Q: What does LDA give for cubic Ba1 O3 Ti1 (space group Pm-3m)?
A: The cell volume V (Z = 1) is 60.91 Å³.